Calculated properties

formula; space group; case; theory; computed electronic band gap [eV]; measured
Na₈SnSb₄ (sodium tin antimonide); #227; -; HSE; 0.8; -
Nb2Co2Zn; P4/mbm; -; r²SCAN; 0.0; -
Ca3Mn2N4; Pnna; -; HSE; 1.3; -
Ag2GeO3; Cmc21; -; HSE; 1.2; Ag2GeO3 (phase not stated): band gap = 1.8 eV
layered LCO; #166; -; BEEF-vdW; 1.1; -
K₂MgH₃F; #71; +2% biaxial (001) strain at constant perpendicular cell length; LDA; 3.3; -
Sr2MgMn2P2O2; I-4m2; -; r²SCAN; 0.0; -
Ga₂PbTe₄ (gallium lead telluride); #12; -; TM; 0.0; -
C₁₀H₆N₂O₄S; #2; -; r2SCAN+rVV10; 1.7; -
Zr₄Mo intermetallic; #87; in the unit cell of Ti₄Mo; HSEsol; 0.0; -
ScInO₃ (scandium indium oxide); #148; -; HSE; 4.9; -
Mg₃ZnS₂Te₂; #25; -; HSE; 2.7; -